When MgGeO₂(OH)₂ (space group Fdd2) is calculated with r²SCAN+rVV10, the energy of formation is -1.91 eV/atom. We ran r2SCAN on Rb₂Ti₃Ru₃Te₆ (space group P6̄) and found that its energy of formation is -0.77 eV/atom. When Nb₃Be₂B₂ (space group Immm) is calculated with r2SCAN, the energy of formation is -0.61 eV/atom. We ran r2SCAN on Li₅Nd₂Zn₃Sb₆ (space group R3m) and found that its energy of formation is -0.71 eV/atom. When Rb3Ac2Ta3O12 (space group R3m) is calculated with r2SCAN, the energy of formation is -3.04 eV/atom. When Ca₂YS₃ (space group C2/m) is calculated with r2SCAN, the energy of formation is -2.38 eV/atom. When MgAuSn (space group P63mc) is calculated with r2SCAN, the energy of formation is -0.34 eV/atom. We ran r2SCAN on Sr₂Ta₂O₇ (space group Fd3̄m) and found that its energy of formation is -3.27 eV/atom.